Calculated properties

When Cu2CdSiTe2S2 (space group C2) is calculated with r2SCAN + SOC (remark: The undoped crystal's own electrons and holes change the coefficient by 10 μV/K or more up to 10¹⁸ per cm³ at 900 K, and the second set's often at heavier doping and lower temperature too. Those values hang on the gap, and on giving electrons and holes the same relaxation time. r2SCAN usually makes a gap too narrow. HSE06 gives these bands a gap of 1.55 eV), the thermopower of the undoped material at 600 K assuming DOS-proportional scattering is -777 μV/K and the thermopower of the undoped material at 900 K assuming DOS-proportional scattering is -518 μV/K.
We ran HSE06 + SOC on kesterite AgCuZnSnSe4 and found that its thermopower of the undoped material at 600 K assuming DOS-proportional scattering is -620 μV/K and its thermopower of the undoped material at 900 K assuming DOS-proportional scattering is -404 μV/K.
When NbNiAs (space group Pnma) is calculated with HSE06 + SOC, the thermopower of the undoped material at 300 K assuming DOS-proportional scattering is -14 μV/K, the thermopower of the undoped material at 600 K assuming DOS-proportional scattering is -12 μV/K and the thermopower of the undoped material at 900 K assuming DOS-proportional scattering is -9 μV/K.
We ran HSE06 + SOC on Ag2Ga2Te3Se (space group C2) and found that its thermopower of the undoped material at 600 K assuming DOS-proportional scattering is -928 μV/K and its thermopower of the undoped material at 900 K assuming DOS-proportional scattering is -628 μV/K.
When Pt2S3 (space group R-3m) is calculated with r2SCAN + SOC (remark: The undoped crystal's own electrons and holes change the coefficient by 10 μV/K or more up to 10²¹ per cm³ at 300 K, up to 10²¹ at 600 K and up to 10²¹ at 900 K, and the second set's often at heavier doping and lower temperature too. Those values hang on the overlap, and on giving electrons and holes the same relaxation time. r2SCAN can close a real gap. HSE06 gives these bands no gap), the thermopower of the undoped material at 600 K assuming DOS-proportional scattering is 15 μV/K.
We ran r2SCAN + SOC on Ba2Cu2HfS5 (space group C2/m) (remark: The undoped crystal's own electrons and holes change the coefficient by 10 μV/K or more up to 10¹⁹ per cm³ at 600 K and up to 10²⁰ at 900 K, and the second set's often at heavier doping and lower temperature too. Those values, of which some even have their sign reversed, hang on the gap, and on giving electrons and holes the same relaxation time. r2SCAN usually makes a gap too narrow. HSE06 gives these bands a gap of 1.07 eV) and found that its thermopower of the undoped material at 300 K assuming DOS-proportional scattering is -246 μV/K, its thermopower of the undoped material at 600 K assuming DOS-proportional scattering is -176 μV/K and its thermopower of the undoped material at 900 K assuming DOS-proportional scattering is -167 μV/K.
We ran r2SCAN + SOC on ZnIn2SnSb4 (space group I-42m) (remark: The undoped crystal's own electrons and holes change the coefficient by 10 μV/K or more up to 10¹⁹ per cm³ at 300 K, up to 10¹⁹ at 600 K and up to 10²⁰ at 900 K, and the second set's often at heavier doping and lower temperature too. Those values, of which some even have their sign reversed, hang on the gap, and on giving electrons and holes the same relaxation time. r2SCAN usually makes a gap too narrow. HSE06 gives these bands a gap of 0.22 eV) and found that its thermopower of the undoped material at 300 K assuming DOS-proportional scattering is -45 μV/K, its thermopower of the undoped material at 600 K assuming DOS-proportional scattering is -24 μV/K and its thermopower of the undoped material at 900 K assuming DOS-proportional scattering is -23 μV/K.
When GaAl2P3 (space group Cc) is calculated with r2SCAN + SOC, the thermopower of the undoped material at 900 K assuming DOS-proportional scattering is -672 μV/K.
We ran HSE06 + SOC on IrPTe (space group P2_13) and found that its thermopower of the undoped material at 900 K assuming DOS-proportional scattering is -190 μV/K.
We ran r2SCAN + SOC on Cu2CdGeTe2S2 (space group C2) (remark: The undoped crystal's own electrons and holes change the coefficient by 10 μV/K or more up to 10¹⁸ per cm³ at 600 K and up to 10¹⁹ at 900 K, and the second set's often at heavier doping and lower temperature too. Those values, of which some even have their sign reversed, hang on the gap, and on giving electrons and holes the same relaxation time. r2SCAN usually makes a gap too narrow. HSE06 gives these bands a gap of 0.97 eV) and found that its thermopower of the undoped material at 300 K assuming DOS-proportional scattering is -617 μV/K, its thermopower of the undoped material at 600 K assuming DOS-proportional scattering is -305 μV/K and its thermopower of the undoped material at 900 K assuming DOS-proportional scattering is -200 μV/K.
When tungstenite (WS2) (space group P6_3/mmc) is calculated with r2SCAN + SOC (remark: The undoped crystal's own electrons and holes change the coefficient by 10 μV/K or more up to 10¹⁸ per cm³ at 900 K, and the second set's often at heavier doping and lower temperature too. Those values hang on the gap, and on giving electrons and holes the same relaxation time. r2SCAN usually makes a gap too narrow. HSE06 gives these bands a gap of 1.51 eV), the thermopower of the undoped material at 600 K assuming DOS-proportional scattering is 668 μV/K and the thermopower of the undoped material at 900 K assuming DOS-proportional scattering is 486 μV/K.
When Ag2MgSnSe4 (space group I-42m) is calculated with r2SCAN + SOC (remark: The undoped crystal's own electrons and holes change the coefficient by 10 μV/K or more up to 10¹⁸ per cm³ at 600 K and up to 10¹⁹ at 900 K, and the second set's often at heavier doping and lower temperature too. Those values, of which some even have their sign reversed, hang on the gap, and on giving electrons and holes the same relaxation time. r2SCAN usually makes a gap too narrow. HSE06 gives these bands a gap of 0.97 eV), the thermopower of the undoped material at 300 K assuming DOS-proportional scattering is -720 μV/K, the thermopower of the undoped material at 600 K assuming DOS-proportional scattering is -350 μV/K and the thermopower of the undoped material at 900 K assuming DOS-proportional scattering is -222 μV/K.
When CdZnSn2Sb4 (space group I-4) is calculated with r2SCAN + SOC (remark: The undoped crystal's own electrons and holes change the coefficient by 10 μV/K or more up to 10¹⁹ per cm³ at 300 K, up to 10¹⁹ at 600 K and up to 10²⁰ at 900 K, and the second set's often at heavier doping and lower temperature too. Those values, of which some even have their sign reversed, hang on the gap, and on giving electrons and holes the same relaxation time. r2SCAN usually makes a gap too narrow), the thermopower of the undoped material at 300 K assuming DOS-proportional scattering is -46 μV/K, the thermopower of the undoped material at 600 K assuming DOS-proportional scattering is -30 μV/K and the thermopower of the undoped material at 900 K assuming DOS-proportional scattering is -30 μV/K.
When Y3Rh9Sn3Si2 (space group P-62m) is calculated with r2SCAN + SOC (remark: The undoped crystal's own electrons and holes change the coefficient by 10 μV/K or more up to 10²¹ per cm³ at 300 K, up to 10²¹ at 600 K and up to 10²¹ at 900 K, and the second set's often at heavier doping and lower temperature too. Those values, of which some even have their sign reversed, hang on the overlap, and on giving electrons and holes the same relaxation time. HSE06 gives these bands no gap), the thermopower of the undoped material at 300 K assuming DOS-proportional scattering is 16 μV/K, the thermopower of the undoped material at 600 K assuming DOS-proportional scattering is 19 μV/K and the thermopower of the undoped material at 900 K assuming DOS-proportional scattering is 17 μV/K.
When Ba2MgSbAs (space group Cmc2_1) is calculated with r2SCAN + SOC (remark: The undoped crystal's own electrons and holes change the coefficient by 10 μV/K or more up to 10¹⁸ per cm³ at 900 K, and the second set's often at heavier doping and lower temperature too. Those values hang on the gap, and on giving electrons and holes the same relaxation time. r2SCAN usually makes a gap too narrow. HSE06 gives these bands a gap of 1.24 eV), the thermopower of the undoped material at 600 K assuming DOS-proportional scattering is -513 μV/K and the thermopower of the undoped material at 900 K assuming DOS-proportional scattering is -425 μV/K.
When SrCaZnAsP (space group Cmc21) is calculated with r2SCAN + SOC (remark: The undoped crystal's own electrons and holes change the coefficient by 10 μV/K or more up to 10¹⁸ per cm³ at 900 K, and the second set's often at heavier doping and lower temperature too. Those values hang on the gap, and on giving electrons and holes the same relaxation time. r2SCAN usually makes a gap too narrow. HSE06 gives these bands a gap of 1.39 eV), the thermopower of the undoped material at 600 K assuming DOS-proportional scattering is -419 μV/K and the thermopower of the undoped material at 900 K assuming DOS-proportional scattering is -350 μV/K.